Computed values

formula	space group	system	method	remark	result
InVO4	Cmcm	-	DD-r2SCANH	-	computed Eg 5.88 eV
P63/mmc Ti2GaN(0001) on C2/c LaNbO4(010)	-	-	r2SCAN+rVV10	-	minimum distance across the interface d_min 2.05 angstrom; interfacial dipole 1.39 eV
Sc4PAsBi2	P2/m	[010]–[001] shear strain: +3.6%	SevenNet-0 (machine-learned potential)	-	strain energy 1.869 meV/atom; stress in shear 0.683 GPa
ZnPdNiLa	R3m	-	DFT (r2SCAN)	-	electric field gradient (EFG) Vzz at lanthanum nuclei -10.0 ×10²¹ V/m²; La-site field-gradient asymmetry parameter 0.00; size of the La NMR quadrupolar coupling CQ 49.9 MHz; highest-frequency La NQR line 10.7 MHz; electric field gradient (EFG) Vzz at nickel nuclei 3.49 ×10²¹ V/m²; Ni-site field-gradient asymmetry parameter 0.00
In4CdP4S	R3m	-	DFT (LDA)	doubtful: it includes the strain energy of another functional's geometry	ΔEf -0.29 eV atom⁻¹
Zn2Ge2AsP3	C2	-	DFT (r2SCAN)	-	Bader volume averaged over Zn sites 14.8 Å3; Bader volume averaged over Ge sites 17.2 Å3; Bader volume averaged over As sites 26.4 Å3; Bader volume averaged over P sites 24.6 Å3
CrMnLiO4	P3121	-	r2SCAN+U	-	rigidity modulus 79 GPa; Young's modulus E 201 GPa
GaAs3Sb4Se4Te8	Pm	-	HSE06+D3(BJ)	doubtful: it includes the strain energy of another functional's geometry	ΔEf -0.11 eV atom⁻¹
Nb5As4	I4/m	-	DFT (r2SCAN)	-	CIELAB lightness L* 75; a* 3; colour coordinate b* 2; CIE 1976 a,b chroma 3
DyAl3B4O12	R32	-	DFT (r2SCAN)	-	electric field gradient (EFG) Vzz at aluminum nuclei -0.34 ×10²¹ V/m²; Al-site field-gradient asymmetry parameter 0.49; size of the Al NMR quadrupolar coupling CQ 1.21 MHz; highest-frequency Al NQR line 0.346 MHz
Ba8Pt3P	R-3m	(01-15) surface, ending in 2 Ba over PtP	r2SCAN+rVV10	-	work function 2.39 eV
benitoite-type BaSi4O9	-	substitutional carbon impurity at the oxygen site, 6k position, fractional coordinates 0.4, 0.26, 0.25	r2SCAN with HSE06 band edges	further charges may be stable	zero-phonon line energy E_ZPL for capture of an electron by the defect with charge 0 3.19 eV; relaxation energy for electron capture in charge state 0 1.33 eV; ⟨ħω⟩ (e⁻ capture, initial q = 0) 74 meV; Huang–Rhys factor (lower bound) for electron capture in the 0 charge state 18.1; peak emission energy Eem for electron capture at charge 0 (if radiative) 1.86 eV
BeRbF3	P212121	-	DFT (r2SCAN)	-	ΔEf -3.38 eV atom⁻¹
PdP3O9	P-1	-	r2SCAN shifted to the HSE06 gap	-	computed onset energy in excess of the band gap Eg 0.06 eV; energy at which direct absorption first reaches 10 per micrometre 4.25 eV; absorption coefficient at 589 nm from direct transitions 0.00 per μm; theoretical maximum power conversion efficiency of a 0.5 μm thick solar cell from direct absorption 4.8 %
AlAuHf	P-6m2	-	DFT (r2SCAN)	metallic, and in good metals electrons carry most of the heat	ratio of bulk modulus to shear modulus 1.96; compressional wave velocity 4.45 km/s; transverse sound velocity 2.45 km/s; mean sound velocity vm 2.73 km/s; Debye temperature (ΘD) 310 K; κL,min 0.76 W/m-K
InAgPdMg	F-43m	-	DFT (r2SCAN)	-	Pd 4d PDOS per atom integrated over occupied states 9.5; mean energy of the filled palladium 4d states measured from the Fermi level -3.10 eV; Ag 4d PDOS per atom integrated over occupied states 9.8; mean energy of the filled silver 4d states measured from the Fermi level -5.59 eV; In 5s PDOS per atom integrated over occupied states 1.3; mean energy of the filled indium 5s states measured from the Fermi level -6.33 eV
Mn3Cl7F	Cm	-	r2SCAN+U+rVV10	-	electric field gradient (EFG) Vzz at fluorine nuclei -4.92 ×10²¹ V/m²; F-site field-gradient asymmetry parameter 0.19
Ga2IrSc3	P4/mmm	-	DFT (r2SCAN)	-	DOS at EF 0.40 per eV per atom
Ba2MgAsP	Cmc21	-	r2SCAN+rVV10	without LO-TO splitting	top zone-centre optical mode 263 cm⁻¹
Ni2LaMgSb2	P-3m1	-	DFT (r2SCAN)	-	mean density of states in a window of roughly ±0.2 eV centred on EF 0.508 states/eV per atom
Al2Ir2Mn2TiHf	P-4m2	-	DFT (r2SCAN)	-	Bader volume averaged over Hf sites 12.9 Å3; Bader volume averaged over Ti sites 9.6 Å3; Bader volume averaged over Mn sites 13.6 Å3; Bader volume averaged over Ir sites 27.8 Å3; Bader volume averaged over Al sites 7.8 Å3
FrCr5Te8	C2/m	-	r2SCAN+rVV10	-	NN Cr–Te separation 2.69 angstrom; NN Fr–Te separation 3.88 angstrom
Mg5TeSe4	P3m1	at 300 K	r2SCAN+rVV10	-	median vg (heat carriers, lowest-κ direction) 2.0 km/s; median phonon lifetime (heat-carrying modes, minimum-κ direction) 77 ps
NaCl-type BiHo	-	-	r2SCAN+rVV10	-	average vibrational frequency of the holmium atoms 94 cm⁻¹; average vibrational frequency of the bismuth atoms 90 cm⁻¹